At the r²SCAN level, the magnesium iridium phosphide MgIrP [Pmc2_1, #26] shows a unit cell volume of 197.0 Å³, a number of atoms in the cell of 12 and a volume per atom of 16.42 Å³.
According to LDA, the aluminum telluride AlTe [F-43m, #216] has a cell volume (8 atoms) of 258.0 Å³.
At the r2SCAN+D3(BJ) level, the scandium yttrium gallium nitride ScY2Ga2N5 [R3m, #160] shows a volume of the conventional unit cell (hexagonal axes) of 435.2 Å³ and a number of formula units Z of 3.
According to r2SCAN+U, the magnesium molybdenum oxide MgMo2O4 [Fd-3m, #227] has a unit cell volume (56 atoms) of 677.6 Å³.